Within r²SCAN+rVV10, a random solid solution of Sc2Te2.25Se0.75 (No. 70) is found to have a mean atomic volume of 28.2 Å³ per atom.
Within r²SCAN, Tl2SbTe (P4/mmm) is found to have a density of 8.83 g cm⁻³, an E_coh per atom of 2.27 eV/atom and a D(E_F) of 0.341 per eV per atom.